Simulation summary

## post-perovskite magnesium metagermanate
PBEsol results
volume of the unit cell: 183.5 Å³
number of atoms in the cell: 20
volume per atom: 9.176 Å³